First-principles data

Within r2SCAN+rVV10 with HSE06 band edges, a rock-salt MgO(100)/tetragonal Ca4As2O(001) junction is found to have a valence-band offset (film minus the substrate) of -2.90 eV and a conduction-band offset (film minus the substrate) of 1.94 eV.

Within r2SCAN+rVV10 with HSE06 band edges, a chalcopyrite CuAlTe2(001)/chalcopyrite MgGeAs2(001) junction, coincidence cell 2 (remark: not checked against measurements) is found to have a valence-band offset (film minus the substrate) of 0.38 eV and a conduction-band offset (film minus the substrate) of 0.98 eV.